{"compound": "IrPd₂Zn₅(100) surface", "space_group": "I4/mmm, no. 139", "system": "slab thickness = 7.8 Å", "method": "PBEsol", "remark": "doubtful", "density of states within about 0.2 eV of the Fermi level [states/eV per atom]": 0.446}